Calculated properties

- Zn2GaPN4 (Pmn21): HSE06 hybrid DFT unit-cell volume (16 atoms) 170.2 Å³
- ScPt2Ge (P63/mmc): r2SCAN meta-GGA volume of the conventional unit cell (8 atoms) 136.2 Å³, volume per atom 17.02 Å³